Calculated properties

At the r²SCAN+rVV10 level, K6Br3Cl2F in C2/m shows a volume of 30 Å³ per atom.

According to r2SCAN, Na2PbTeO6 in Pnn2 has a volume of 13 Å³ per atom.